Ga₃NbO₁₄Si₂Sr₃ in P321 by G0W0@r2SCAN, with spin-orbit coupling where it matters, averaged at 300 K, over all directions -> mean hole mass by G0W0 2.95 mₑ
S₄SnZn₂ in I4̄, start: r²SCAN, carriers: holes by G0W0@r2SCAN, with spin-orbit coupling where it matters, averaged at 300 K, over all directions -> mean hole mass by G0W0 0.97 mₑ